1. ZnHfO3 in R-3: DFT-HSE06 calculated band gap 5.69 eV
2. trigonal Ba1 O6 Sb2 in #162: DFT-HSE06 calculated band gap 4.83 eV
3. Cs3SbS4 in Pnma: DFT-HSE06 calculated band gap 3.42 eV
4. orthorhombic B2 Lu2 O7 Sr1 in #62: DFT-r2SCAN calculated band gap 4.17 eV
5. K2BaSnTe4 in I-42m: DFT-HSE06 calculated band gap 1.57 eV
6. ScAl3 in Pm-3m, on the lattice of ScPt3: DFT-r2SCAN calculated band gap 0.00 eV
7. monoclinic Al1 Cu2 Ga2 In1 O8 in #6: DFT-r2SCAN calculated band gap 0.00 eV
8. rhombohedral C1 Ca1 N2 in #166: DFT (LDA) calculated band gap 3.44 eV